{"compound": "AuHf30SbC15TeBr28", "space_group": "Cm", "method": "r2SCAN meta-GGA", "V/N [Å3/atom]": 24}